NaLiZnSeS in Cm | LDA+U | energy of mixing ΔE_mix (reference states: NaLiZnSe2 and NaLiZnS2, both in space group P3m1): 5.986 meV/atom
GaAl3Sb4 in P-43m, C-for-Sb substitution, in the growth regime where the defect forms most readily | r²SCAN+rVV10 with HSE06 band edges | formation energy (E_F = E_g/2): 1.80 eV
La2MgIr3P4 in P-4m2 | r²SCAN | ε_2^inter(3 eV): 11 | ε_2^inter(5 eV): 9.7
V3Cu2 in I4/mmm | r²SCAN (remark: The state that began with all its spins parallel has lost its moments, and lies 36 meV per spin above this order in r2SCAN, which is far less than parallel spins do in the model. So its spins don't follow the model, and none of these values can be relied on) | critical temperature for antiferromagnetic order: 457 K | magnetic transition temperature from mean-field theory (MFT): 872 K
Cu2Ta4O11 in C2221 | r²SCAN+U | G: 40 GPa | E-modulus: 111 GPa
SrPt5Sb2 in Immm | r²SCAN | plasma energy: 3.63 eV | rms Fermi velocity ⟨v_F²⟩^(1/2): 3.89 ×10⁵ m/s | figure of merit ρ_0λ: 16.3 ×10⁻¹⁶ Ω m² | minimum plasma frequency: 3.34 eV | largest principal plasma frequency: 3.90 eV | product of resistivity and electron mean free path along the most favourable axis: 14.6 ×10⁻¹⁶ Ω m²
LaNI in C2/m | HSE06 | calculated band gap of the monolayer: 1.31 eV
Sc5SbSe4 in Immm | r²SCAN | plasma energy: 4.59 eV | rms Fermi velocity ⟨v_F²⟩^(1/2): 5.53 ×10⁵ m/s | figure of merit ρ_0λ: 13.6 ×10⁻¹⁶ Ω m² | minimum plasma frequency: 3.96 eV | largest principal plasma frequency: 5.16 eV | product of resistivity and electron mean free path along the most favourable axis: 11.2 ×10⁻¹⁶ Ω m²
Pd4Cd3Al in I4/mmm | BLYP (remark: doubtful: it includes the strain energy of another functional's geometry) | formation energy: -0.4 eV per atom
C14H11NO3 in P2_1 | HSE06 | calculated electronic band gap: 3.6 eV
CaMg14CoO16 in Pmmm | r²SCAN+U | n(Co 3d) per atom summed over filled states: 7.2 | centre of gravity of the occupied Co 3d states with respect to the top of the valence band: -2.40 eV | n(O 2p) per atom summed over filled states: 5.5 | centre of gravity of the occupied O 2p states with respect to the top of the valence band: -2.88 eV
Dy2OS2 in P2_1/c, S-site vacancy, 4e (0.42, 0.22, 0.47) | DD-RSH-CAM (remark: further charges may be stable; 4f levels left out) | (1+/2+) double donor level above the valence band: 2.43 eV | (1+/2+) double donor level below the conduction band: 1.53 eV | (0/1+) donor level above the valence band: 3.00 eV | (0/1+) donor level below the conduction band: 0.95 eV
yellow-phase caesium tin iodide in Pnma | HSE06 | formation energy: -1.0 eV per atom
SrGeF6 in Fm-3m, -2.4% biaxial strain in the (111) plane | SevenNet-0 (machine-learned potential) | V/N: 19 Å³ per atom
CaAuAl in P4/nmm | PBEsol | bulk modulus: 65 GPa
PuSe in R-3m | r²SCAN | maximum integrated spin magnetization within an atomic sphere: 5.09 μ_B
HfZr3Ni2 in Fmm2 | r²SCAN | real part of the dielectric function at 633 nm: -9.1 | imaginary part of the dielectric function at 633 nm: 24
Ag2Mn(BO3)2 in R-3, for T = 600 K | r²SCAN+U | median mean free path of heat-carrying phonons: 2.4 nm | median group velocity of heat-carrying phonons: 2.6 km s⁻¹ | median phonon scattering time for heat-carrying modes: 1.5 ps
C14H20N2S2 in P-1 | r²SCAN+rVV10 | m*_DOS (electrons): 3.9 mₑ | effective density of states at the conduction band edge at room temperature: 1.9e+20 cm⁻³ | gap to the next-higher conduction band: 0.08 eV | effective mass of a hole (m*_h): 4.1 mₑ | m_dh*: 8.2 mₑ | N_V (300 K): 5.9e+20 cm⁻³
Ruddlesden-Popper K3Ni2F7 | r²SCAN+U | critical temperature for antiferromagnetic order: 119 K | magnetic transition temperature from mean-field theory (MFT): 226 K | Weiss temperature θ_W: -237 K | magnon bandwidth W: 58 meV | maximum magnon velocity: 23 km s⁻¹
CsCl-type ScIr(100) surface, terminated by a half-occupied layer of Sc, with Ir beneath | r²SCAN | WF: 2.5 eV
Ba2RuRhPb2 in P-4m2 | PBEsol | V/N: 29 Å³ per atom
Mg3ZnTe4 in P-43m | QSGW with the vertex | quasiparticle band gap from QSGW including vertex corrections: 3.46 eV | E_g^dir (QSGW + vertex): 3.46 eV
Au2FeGeSe4 in Pmn2_1 | PET-OMat-S (machine-learned potential) (remark: not the ground state; doubtful: it relaxed to a cell whose proportions differ from the given one's by over 8%) | wavenumber of the lowest-lying optical phonon at the Brillouin zone centre (negative if imaginary): 24.42 cm-1